Simulation summary

LuNa$_{2}$GaS$_{4}$ in I-4, no. 82 | HSE06 | formation energy per atom: -1.4 eV per atom
ordered Al$_{0.5}$In$_{1.5}$SnS in C2, no. 5 | LDA (remark: doubtful: it includes the strain energy of another functional's geometry) | formation energy per atom: -0.3 eV per atom
Sr$_{2}$NiAl$_{4}$Ge$_{2}$ in I4/mmm, no. 139 | r2SCAN | formation energy per atom: -0.6 eV per atom
2H-lanthanum dibromide | r2SCAN+rVV10 | formation energy per atom: -2.1 eV per atom
chromium dihydride in I4/mmm, no. 139 | r2SCAN | formation energy per atom: 0.0 eV per atom
Cs$_{5}$AgO$_{2}$Se in P4/mmm, no. 123 | r2SCAN+rVV10 | formation energy per atom: -1.2 eV per atom
LiSrN in P42/mmc | r2SCAN | formation energy per atom: -0.6 eV per atom
Y$_{2}$IrSn$_{4}$ in Amm2, no. 38 | r2SCAN | formation energy per atom: -0.6 eV per atom
In3AlP2Sb2 in Cm | PBEsol | formation energy per atom: -0.2 eV per atom
neodymium vanadate in I4$_{1}$/amd, no. 141 | optB86b-vdW | formation energy per atom: -3.2 eV per atom
MgMo$_{3}$O$_{6}$ in Pc, no. 7 | r2SCAN+U | formation energy per atom: -2.1 eV per atom
Zr$_{6}$RuGa$_{2}$ in P-62m, no. 189 | r2SCAN | formation energy per atom: -0.5 eV per atom
V$_{9}$W$_{3}$Fe$_{4}$Sb$_{2}$ in Imm2, no. 44 | r2SCAN | formation energy per atom: -0.1 eV per atom
ordered Ru$_{2}$Si$_{0.5}$Ge$_{0.5}$ in Pmn2$_{1}$, no. 31 | LAK (remark: doubtful: it includes the strain energy of another functional's geometry) | formation energy per atom: -0.2 eV per atom
CsAg$_{2}$Sc$_{3}$Se$_{6}$ in C2/m, no. 12 | r2SCAN+rVV10 | formation energy per atom: -1.5 eV per atom
Y$_{2}$ScIn$_{3}$Se$_{6}$ in C2/m, no. 12 | HSE06 | formation energy per atom: -1.4 eV per atom
LuGa2Al4P7 in Imm2 | r2SCAN | formation energy per atom: -0.7 eV per atom
SrIn$_{2}$Bi in Pmmn, no. 59 | rev-vdW-DF2 (remark: doubtful: it includes the strain energy of another functional's geometry) | formation energy per atom: -0.4 eV per atom
Ga2AlB2P5 in Cm | r2SCAN+D3(BJ) | formation energy per atom: -0.4 eV per atom
Cs2Sb in Pnma | r2SCAN+rVV10, corrected for spin-orbit coupling | formation energy per atom: -0.6 eV per atom
Ti$_{6}$GaO in R-3, no. 148 | LAK | formation energy per atom: -0.9 eV per atom
beta-sodium titanium pyrophosphate | r2SCAN+U | formation energy per atom: -2.7 eV per atom
BaAuGaSn$_{2}$ in I4mm, no. 107 | PBEsol | formation energy per atom: -0.6 eV per atom
Ac$_{2}$CuPdO$_{6}$ in P2$_{1}$/c, no. 14 | r2SCAN+U | formation energy per atom: -2.3 eV per atom
SrW$_{5}$Si$_{3}$ in Pmma, no. 51 | r2SCAN | formation energy per atom: -0.2 eV per atom
PH$_{4}$I in P4/nmm, no. 129, 2D form, 1 layer | LDA (remark: doubtful: it includes the strain energy of another functional's geometry) | formation energy per atom: -0.1 eV per atom
Sc$_{3}$MoHf$_{3}$N$_{8}$ in R-3m, no. 166 | MACE-MPA-0 (machine-learned potential) | formation energy per atom: -1.6 eV per atom
Mg5In in Amm2 | PET-OMAD-S (machine-learned potential) | formation energy per atom: 0.0 eV per atom
orthorhombic inverse perovskite Ca$_{3}$SiO in Pnma, no. 62 | r2SCAN | formation energy per atom: -1.6 eV per atom
CrCo3 in I4/mmm | r2SCAN | formation energy per atom: 0.2 eV per atom
MnRhVO6 in P-31c | r2SCAN+U | formation energy per atom: -1.7 eV per atom
Sr$_{3}$Pd$_{7}$Sn$_{2}$ in R-3m, no. 166 | r2SCAN | formation energy per atom: -0.6 eV per atom